Simulation summary

compound	symmetry	system	theory	cell volume per atom [Å^3/atom]
CdZn2Te3	Imm2	-	r²SCAN+rVV10	30.1
HfZrAl3	Cc	2 + 2 superlattice	r2SCAN meta-GGA	18.2
Tl₄Sc₂InLuSe₈	C2/m, #12	at a pressure of 1 GPa	DFT (PBEsol)	25.4
AlGa₂BP₄	P3m1, #156	-	PET-OMat-S (machine-learned potential)	18.5